[DFT-PBE] CsLi₅Se₃ (P4/nmm): unit cell volume (18 atoms) = 398.0 Å³
[rVV10] B₂NP (P6̄m2): unit cell volume = 50.86 Å³, number of atoms in the cell = 4
[PET-OMat-S (machine-learned potential)] GaInPAs (Pmm2): unit-cell volume (4 atoms) = 100.3 Å³
[r2SCAN+rVV10] Hf4PbC3 (P63/mmc): conventional cell volume (Z = 2) = 240.5 Å³, volume per atom = 15.03 Å³
[r2SCAN+rVV10] Cs₃Sn₂Br₉ (P3m1): unit cell volume = 502.3 Å³, number of atoms in the cell = 14
[DFT-PBE] PtRhNiAl₃ (P4mm): unit cell volume = 80.82 Å³, number of formula units Z = 1
[DFT-r2SCAN] melilite-type Ca₂ZnSi₂O₇: volume of the unit cell = 304.3 Å³, number of atoms in the cell = 24
[DFT-PBE] Ho₂Mn₃B₆ (Cmmm): volume of the conventional unit cell (22 atoms) = 236.7 Å³
[DFT-r2SCAN] BaMg₂S₃ (P3̄m1): cell volume V (Z = 1) = 132.0 Å³
[DFT-r2SCAN] CaOsSi2 (P21/m): conventional cell volume (8 atoms) = 145.8 Å³
[DFT-r2SCAN] TaTi₃Mo₄ (Pmm2): unit cell volume (8 atoms) = 131.5 Å³
[MACE-MPA-0 (machine-learned potential)] CsAg₂RhCl₆ (R3̄): unit cell volume (hexagonal axes, 30 atoms) = 969.4 Å³, volume per atom = 32.31 Å³